Crystal	Space group	Case	Functional	Surface energy [J/m2]
Sr-Sc-Zn compound SrSc4Zn5	P4/mmm, #123	(110) slab, 7.2 Å film	PBEsol	1.2